Simulation summary

At the PBEsol+DMFT level, Ni4GaAs3 (P-6m2) shows an electronic specific heat coefficient C$_{el}$/T of 10.008 mJ/(mol K²).